Calculated properties

Within DFT (r2SCAN), V12Al3Ge [#47] is found to have a magnetic moment of 0.00 Bohr magnetons per atom.
Within DFT-PBEsol, MoGa3 [#221] is found to have a magnetic moment of 0.25 Bohr magnetons per atom.
HfTa2Sb [#131] was studied in DFT (r2SCAN), where its magnetic moment equals 0.00 Bohr magnetons per atom.
Within DFT (r2SCAN), HfTiV2O8 [#65] is found to have a magnetic moment of 0.17 Bohr magnetons per atom.
TmAu2 [I4/mmm] was studied in DFT-PBEsol, where its magnetic moment equals 0.48 Bohr magnetons per atom.
GaTeI [#58] was studied in r2SCAN+D4, where its magnetic moment equals 0.00 Bohr magnetons per atom.
Within DFT (r2SCAN), PuAg2 [#71] is found to have a magnetic moment of 0.00 Bohr magnetons per atom.
Within DFT-PBEsol, the (100) facet of LaMnRuP2 [#119] (10.0 Å slab) is found to have a magnetic moment of 0.17 Bohr magnetons per atom.
GdAsO4 [#141] was studied in DFT-PBEsol, where its magnetic moment equals 1.17 Bohr magnetons per atom.
Within DFT (r2SCAN), RuZn [#129] is found to have a magnetic moment of 0.00 Bohr magnetons per atom.
Within DFT (r2SCAN), Y2PdSn2 [C2/m] is found to have a magnetic moment of 0.10 Bohr magnetons per atom.
Ti6FeAl2 [#189] was studied in DFT (r2SCAN), where its magnetic moment equals 0.00 Bohr magnetons per atom.